Calculated properties

F6K2Ti (P63mc, no. 186) / DFT (r2SCAN) / largest longitudinal e 0.25 C/m² / largest longitudinal d 5.3 pC/N / largest shear d 3.2 pC/N / size of hydrostatic d 6.8 pC/N / largest longitudinal g 84.1 mV m/N / largest thickness coupling k2 2.4 %
Be2Se3Zn (Cc, no. 9) / DFT (r2SCAN) / largest longitudinal e 0.18 C/m² / largest longitudinal d 1.6 pC/N / largest shear d 2.6 pC/N / size of hydrostatic d 0.1 pC/N / largest longitudinal g 21.2 mV m/N / largest thickness coupling k2 0.3 %
I2O7Ti (Cmc21, no. 36) / r²SCAN+rVV10 and r²SCAN / largest longitudinal e 2.16 C/m² / largest longitudinal d 13.9 pC/N / largest shear d 10.1 pC/N / size of hydrostatic d 15.9 pC/N / largest longitudinal g 60.3 mV m/N / largest thickness coupling k2 13.1 %
kesterite Cu2ZnGeS4 (I-4) / DFT (r2SCAN) / largest longitudinal e 0.12 C/m² / largest longitudinal d 1.2 pC/N / largest shear d 2.5 pC/N / size of hydrostatic d 0.0 pC/N / largest longitudinal g 13.4 mV m/N / largest thickness coupling k2 0.1 %
CdMgTe2 (Cm, no. 8) / r²SCAN+rVV10 and r²SCAN / largest longitudinal e 0.15 C/m² / largest longitudinal d 4.0 pC/N / largest shear d 7.0 pC/N / size of hydrostatic d 0.1 pC/N / largest longitudinal g 51.9 mV m/N / largest thickness coupling k2 0.5 %
AgHgAsS3 (Cc) / DFT (r2SCAN) / largest longitudinal e 0.49 C/m² / largest longitudinal d 14.4 pC/N / largest shear d 32.4 pC/N / size of hydrostatic d 4.0 pC/N / largest longitudinal g 71.7 mV m/N / largest thickness coupling k2 2.1 %
BaSSeSr (R3m, no. 160) / r²SCAN+rVV10 and r²SCAN / largest longitudinal e 0.06 C/m² / largest longitudinal d 0.6 pC/N / largest shear d 1.1 pC/N / size of hydrostatic d 0.4 pC/N / largest longitudinal g 6.5 mV m/N / largest thickness coupling k2 0.0 %
Pr3WO6(BO3) (P63) / DFT (r2SCAN) / largest longitudinal e 0.77 C/m² / largest longitudinal d 4.2 pC/N / largest shear d 8.3 pC/N / size of hydrostatic d 4.5 pC/N / largest longitudinal g 31.0 mV m/N / largest thickness coupling k2 2.1 %
OSZn2 (I-42d, no. 122) / DFT (r2SCAN) / largest longitudinal e 0.49 C/m² / largest longitudinal d 4.2 pC/N / largest shear d 7.8 pC/N / size of hydrostatic d 0.0 pC/N / largest longitudinal g 47.6 mV m/N / largest thickness coupling k2 1.5 %
Cu4Te4Zr (I-42m, no. 121) / r²SCAN+rVV10 and r²SCAN / largest longitudinal e 0.00 C/m² / largest longitudinal d 0.1 pC/N / largest shear d 0.5 pC/N / size of hydrostatic d 0.0 pC/N / largest longitudinal g 0.6 mV m/N / largest thickness coupling k2 0.0 %
AgIn3Se5 (P1) / r²SCAN+rVV10 and r²SCAN / largest longitudinal e 0.34 C/m² / largest longitudinal d 7.6 pC/N / largest shear d 13.0 pC/N / size of hydrostatic d 2.3 pC/N / largest longitudinal g 78.3 mV m/N / largest thickness coupling k2 2.0 %
CdMg4Te5 (P3m1, no. 156) / r²SCAN+rVV10 and r²SCAN / largest longitudinal e 0.24 C/m² / largest longitudinal d 6.6 pC/N / largest shear d 9.9 pC/N / size of hydrostatic d 0.1 pC/N / largest longitudinal g 90.8 mV m/N / largest thickness coupling k2 1.3 %
Mg3MnTe4 (Pmn21, no. 31) / r²SCAN+rVV10 and HSE06 / largest longitudinal e 0.23 C/m² / largest longitudinal d 6.6 pC/N / largest shear d 9.7 pC/N / size of hydrostatic d 0.2 pC/N / largest longitudinal g 92.9 mV m/N / largest thickness coupling k2 1.2 %
CO8Rb3V (Cm, no. 8) / DFT (r2SCAN) / largest longitudinal e 0.24 C/m² / largest longitudinal d 9.4 pC/N / largest shear d 19.1 pC/N / size of hydrostatic d 1.0 pC/N / largest longitudinal g 164 mV m/N / largest thickness coupling k2 1.7 %
W2Se3S (P-6m2) / r²SCAN+rVV10 and r²SCAN / largest longitudinal e 0.00 C/m² / largest longitudinal d 0.0 pC/N / largest shear d 0.0 pC/N / size of hydrostatic d 0.0 pC/N / largest longitudinal g 0.1 mV m/N / largest thickness coupling k2 0.0 %
Bi2CuFeO6 (R3, no. 146) / r²SCAN+U and HSE06 / largest longitudinal e 4.00 C/m² / largest longitudinal d 33.6 pC/N / largest shear d 62.1 pC/N / size of hydrostatic d 22.3 pC/N / largest longitudinal g 66.6 mV m/N / largest thickness coupling k2 21.6 %
GeO4PbSr (P212121, no. 19) / DFT (r2SCAN) / largest longitudinal e 0.28 C/m² / largest longitudinal d 4.0 pC/N / largest shear d 12.3 pC/N / size of hydrostatic d 0.0 pC/N / largest longitudinal g 28.6 mV m/N / largest thickness coupling k2 0.5 %
La3MgAlSe7 (P63) / r²SCAN+rVV10 and r²SCAN / largest longitudinal e 1.48 C/m² / largest longitudinal d 57.5 pC/N / largest shear d 62.1 pC/N / size of hydrostatic d 12.7 pC/N / largest longitudinal g 219 mV m/N / largest thickness coupling k2 18.0 %
Cu2RbSe4Ta (Ama2, no. 40) / r²SCAN+rVV10 and r²SCAN / largest longitudinal e 0.17 C/m² / largest longitudinal d 6.2 pC/N / largest shear d 14.8 pC/N / size of hydrostatic d 1.0 pC/N / largest longitudinal g 82.7 mV m/N / largest thickness coupling k2 0.9 %
O12V5 (C2, no. 5) / r²SCAN+U and HSE06 / largest longitudinal e 0.71 C/m² / largest longitudinal d 16.8 pC/N / largest shear d 22.7 pC/N / size of hydrostatic d 8.2 pC/N / largest longitudinal g 149 mV m/N / largest thickness coupling k2 5.5 %
CoO7Si2Sr2 (P-421m, no. 113) / r²SCAN+U and HSE06 / largest longitudinal e 0.00 C/m² / largest longitudinal d 0.1 pC/N / largest shear d 1.9 pC/N / size of hydrostatic d 0.0 pC/N / largest longitudinal g 0.8 mV m/N / largest thickness coupling k2 0.0 %
BiO4Ru (Pc, no. 7) / r²SCAN and PBEsol+U / largest longitudinal e 3.06 C/m² / largest longitudinal d 39.0 pC/N / largest shear d 94.4 pC/N / size of hydrostatic d 12.9 pC/N / largest longitudinal g 66.5 mV m/N / largest thickness coupling k2 8.1 %
Al4BaCaO8 (Imm2, no. 44) / DFT (r2SCAN) / largest longitudinal e 1.25 C/m² / largest longitudinal d 9.5 pC/N / largest shear d 10.0 pC/N / size of hydrostatic d 4.5 pC/N / largest longitudinal g 95.0 mV m/N / largest thickness coupling k2 9.9 %
Bi3InS6 (Cmc21, no. 36) / r²SCAN+rVV10 and r²SCAN / largest longitudinal e 2.57 C/m² / size of hydrostatic d 18.0 pC/N / largest longitudinal g 68.3 mV m/N / largest thickness coupling k2 7.6 % / largest shear thickness coupling k2 34.4 % / largest clamped film e31f 4.30 C/m²